Computed values

## La2NiPd4Ga3 (space group P-4m2)
r²SCAN results
average volume of lanthanum atoms by Bader partitioning: 21.8 Å^3
average volume of nickel atoms by Bader partitioning: 15.1 Å^3
average volume of palladium atoms by Bader partitioning: 21.2 Å^3
average volume of gallium atoms by Bader partitioning: 15.8 Å^3

## rhombohedral Al₂O₃(01-12) grown on hexagonal BaNiO₃(11-20)
r2SCAN+rVV10 with HSE06 band edges results
valence-band offset (Al₂O₃ minus BaNiO₃): 0.06 eV
conduction-band offset (Al₂O₃ minus BaNiO₃): 5.06 eV